Calculated properties

PET-OMAD-S (machine-learned potential) predicts that CaPdAgZn (R3m) has a bulk modulus of 53 GPa.
r2SCAN predicts that YHfCo$_{10}$ (Pmmm) has a site moments (Y) of -0.24 μB and a site moments (Hf) of -0.37 μB.
r2SCAN gives a Pb$_{2}$O$_{3}$(10$\bar{1}$) slab (P2$_{1}$/c) (O termination above O and O, from the bulk band edges) a surface electron affinity of 4.7 eV.
r2SCAN gives Mg8Pt2In (C2/m) an elastic constant (C46) of 1.1 GPa.
r2SCAN+D3(BJ) predicts that CuAg$_{2}$PCl$_{6}$ (R3) (remark: doubtful) has a mean electron mass of 0.88 m_e.
r2SCAN gives Ba$_{2}$SrZn$_{2}$ (P4/mbm) an energy of formation of -0.1 eV/atom.
HSE06 + SOC predicts that n-type conduction in Ga$_{2}$SnSe$_{4}$ (Cccm) has a Seebeck coefficient at 600 K (doping 1e+18 per cm³) of -634 μV/K, a Seebeck coefficient at 600 K (doping 1e+19 per cm³) of -436 μV/K, a Seebeck coefficient at 600 K (doping 1e+20 per cm³) of -248 μV/K and a Seebeck coefficient at 600 K (doping 1e+21 per cm³) of -98 μV/K.
LAK gives MgNiC2O6 (R-3) a largest spin moment on one atom of 1.724 μB.
r2SCAN+rVV10 predicts that MnSAt (Pmmn) has a net moment of 0.0 μB/atom.
r2SCAN + SOC gives electrons in NaCdAs (Pnma) (remark: The undoped crystal's own electrons and holes change the coefficient by 10 μV/K or more up to 10¹⁸ per cm³ at 600 K and up to 10¹⁹ at 900 K, and the second set's often at heavier doping and lower temperature too. Those values hang on the gap, and on giving electrons and holes the same relaxation time. r2SCAN can close a real gap. HSE06 gives these bands a gap of 0.14 eV) a Seebeck coefficient at 300 K (doping 1e+19 per cm³) of -40 μV/K.
PBEsol predicts that Ti$_{3}$NbAl$_{4}$ (Pm) has a longitudinal speed of sound in a polycrystal of 7.109 km/s, a transverse speed of sound in a polycrystal of 4.030 km/s and an elastic Debye temperature of 529.8 K.
r2SCAN predicts that Ca$_{2}$MnRh$_{4}$As$_{3}$ (P$\bar{4}$m2) has a shear modulus of 44.4 GPa, a Young's modulus of 120 GPa, a Poisson ratio of 0.35, a density of 7.28 g/cm³, a hydrostatic bulk modulus of 129 GPa and a universal anisotropy index of 0.18.
r2SCAN, without spin-orbit coupling, averaged at 300 K, over all directions gives Mg$_{9}$Zn$_{2}$GaSe$_{12}$ (Cm) a mean hole mass of 1.61 mₑ.
r2SCAN predicts that Tb$_{6}$Zr$_{6}$N$_{11}$ (C2/m) has an energy of formation of -1.9 eV/atom.
r2SCAN+rVV10 gives CeTbSe$_{2}$S (Cmcm) an electrons per atom (filled shells, Ce 5d) of 1.7, an electrons per atom (filled shells, Ce 4f) of 1.2, a band centre from the valence band top (filled shells, Ce 4f) of -0.33 eV, an electrons per atom (filled shells, Tb 5d) of 1.8, an electrons per atom (filled shells, Se 4p) of 4.6 and a band centre from the valence band top (filled shells, Se 4p) of -2.81 eV.
HSE06 predicts that Sb4Te2S (R-3m) has an energy of formation of -0.1 eV/atom.
r2SCAN predicts that Nb2Mn3Co (R-3m) has an electrons per atom (filled shells, Nb 4d) of 4.4, a band centre from the Fermi level (filled shells, Nb 4d) of -2.16 eV, an electrons per atom (filled shells, Mn 3d) of 5.7, a band centre from the Fermi level (filled shells, Mn 3d) of -2.52 eV, an electrons per atom (filled shells, Co 3d) of 7.8 and a band centre from the Fermi level (filled shells, Co 3d) of -2.48 eV.
PBEsol predicts that Na2BeS2 (Ibam) has a hole mass (harmonic mean over directions) of 2.147 m_e, a shear modulus (Hill average) of 21.07 GPa, a Young's modulus (Hill average) of 53.76 GPa, a Poisson's ratio (Hill average) of 0.276, a longitudinal speed of sound in a polycrystal of 5.590 km/s and a transverse speed of sound in a polycrystal of 3.110 km/s.
PBEsol predicts that a neutral Ni antisite on the Fe site (site 2 of 3) in Fe$_{7}$Ni (I4/mmm) (supercell of 32 atoms, under iron-rich conditions) has a defect formation energy of -0.1 eV.
r2SCAN+rVV10 gives a neutral missing Si atom in orthorhombic SiAs$_{2}$ (4h site at (0.19, 0.76, 0.5), Si-rich conditions) (remark: ends as As on Si's site beside a vacancy of As) a defect formation energy of 2.0 eV.
PBEsol + SOC predicts that fluorite-type PtSn$_{2}$ (Fm$\bar{3}$m) has a resistivity rise at 300 K of 0.34 % per K, a resistivity at 77 K of 3.0 μΩ cm, a resistivity of 8nm wire along best of three axes at 300 K of 26 μΩ cm, a current weighted mean free path at 300 K of 11 nm, a Drude lifetime at 300 K of 12 fs and an electronic thermal conductivity by Wiedemann Franz at 300 K of 50 W/(m K).
HSE06 predicts that Sn$_{2}$SiC (P3m1) (uniaxial strain ∥ [0001]: +2%) has a density of states within about 0.2 eV of the Fermi level of 0.106 states/eV per atom, an energy relative to the unstrained cell of 4.949 meV/atom and a uniaxial stress, positive in tension of 3.737 GPa.
r2SCAN gives Sc6InGa5 (Immm) (remark: metallic, and in good metals electrons carry most of the heat) a bulk over shear modulus of 2.54, a longitudinal sound speed of 4.84 km/s, a transverse sound speed of 2.46 km/s, a mean sound speed of 2.76 km/s, a Debye temperature of 306 K and a minimum lattice thermal conductivity of 0.76 W/(m K).
r2SCAN gives LiHgAs (Fddd) a mean electron mass of 0.31 m_e.